First-principles data

Formula; Space group; System; Theory; Result
NbVTa2; Fm-3m; on the lattice of NbVMo2; DFT (PBEsol); calculated band-gap energy 0.0 eV
rock-salt CaS; Fm-3m; Ca vacancy, in the growth that favours it most; r²SCAN with HSE06 band edges; formation energy (EF = Eg/2) 1.22 eV
c-indium sesquioxide; -; electrons as charge carriers; r²SCAN + spin-orbit coupling; "thermopower S with 1e+18 carriers/cm³ at 300 K -291 μV K⁻¹; thermopower S with 1e+19 carriers/cm³ at 300 K -119 μV K⁻¹; thermopower S with 1e+20 carriers/cm³ at 300 K -31 μV K⁻¹"
As6Mo2SnSr; P-1; -; r2SCAN meta-GGA; formation enthalpy -0.2 eV/atom
Mo2RhTa3; P4/mmm; -; DFT (PBEsol); bulk modulus 248 GPa
Nb4RhTa3; P4/mmm; -; r2SCAN meta-GGA; "first-neighbor distance r(Nb–Rh) 2.79 Å; first-neighbor distance r(Ta–Nb) 2.83 Å"
Ca2Au2Zn3; C2/m; -; r2SCAN meta-GGA; "unscreened Drude plasma energy 5.07 eV; smallest eigenvalue of the unscreened plasma frequency tensor 3.52 eV; lowest bulk plasmon energy 10.80 eV; plasmonic quality factor −ε1/ε2 at 633 nm 0.87; fraction of incident sunlight absorbed by an opaque specimen 27 %; visible light transmittance of a 10 nm film 31 %"
FeTi4; I4/m; (001)-plane biaxial strain: +1.6%; MACE-MPA-0 (machine-learned potential); "elastic strain energy 5.275 meV/atom; direction-averaged in-plane stress σip (positive for tension) 3.410 GPa"